hexagonal antiperovskite Ba3SbN, Tm_{Ba}; r2SCAN+rVV10 with HSE06 band edges (remark: further charges may be stable; 4f levels left out); (1+/0) charge transition level below the CBM: 0.01 eV
Ba3Sn2O7 (No. 139), Ba_{Sn}; r2SCAN with HSE06 band edges (remark: further charges may be stable); (2+/1+) charge transition level below the CBM: 2.63 eV; (1−/2−) charge transition level above the VBM: 1.93 eV; (1−/2−) charge transition level below the CBM: 1.61 eV
Ca2ZnN2 (No. 139), N_{Zn}; r2SCAN with HSE06 band edges (remark: further charges may be stable); (3+/1+) charge transition level below the CBM: 1.29 eV
CuNb13O33 (No. 12), W_{Nb}, atomic position 4i: 0.07, 0, 0.73; r2SCAN with HSE06 band edges (remark: further charges may be stable; By its imaginary polar vibration the perfect crystal would distort at 0 K, and these numbers are for the undistorted form); (1+/0) charge transition level below the CBM: 0.00 eV
tetragonal zircon BiVO4 (No. 141), vanadium self-interstitial; DD-RSH-CAM (remark: further charges may be stable); (5+/4+) charge transition level below the CBM: 4.08 eV; (4+/3+) charge transition level above the VBM: 1.68 eV; (4+/3+) charge transition level below the CBM: 3.00 eV; (3+/1+) charge transition level above the VBM: 2.60 eV